First-principles data

r²SCAN+U+rVV10 run on MnFeO3H in P-1 finished: V/N = 9.5 Å³ per atom
DFT-r2SCAN run on CsKS in P4/nmm finished: V/N = 36.0 Å³ per atom
r²SCAN with spin–orbit coupling run on Mg5SrSb4 in P-3m1 (remark: The undoped crystal's own electrons and holes change the coefficient by 10 μV/K or more up to 10¹⁸ per cm³ at 600 K and up to 10¹⁹ at 900 K, and the second set's often at heavier doping and lower temperature too. Those values hang on the gap, and on giving electrons and holes the same relaxation time. r2SCAN usually makes a gap too narrow. HSE06 gives these bands a gap of 0.71 eV) finished: undoped Seebeck coefficient at 600 K in the density-of-states scattering model = 275 uV/K, undoped Seebeck coefficient at 900 K in the density-of-states scattering model = 83 uV/K
DFT-HSE06 run on theta-aluminum oxide in C2/m, hafnium replacing aluminum complexed with magnesium replacing aluminum finished: E_bind (positive means attraction) for E_F at the VBM = 0.07 eV, E_bind (positive means attraction) for E_F at midgap = 0.68 eV, E_bind (positive means attraction) for E_F at the CBM = -0.17 eV, E_bind (positive means attraction) for neutral defects = 5.76 eV